Computed values

alpha-Si₃N₄, hole self-trapping
functional: r2SCAN
trapping energy: 0.29 eV
level above valence band: 0.86 eV
distortion energy: 0.57 eV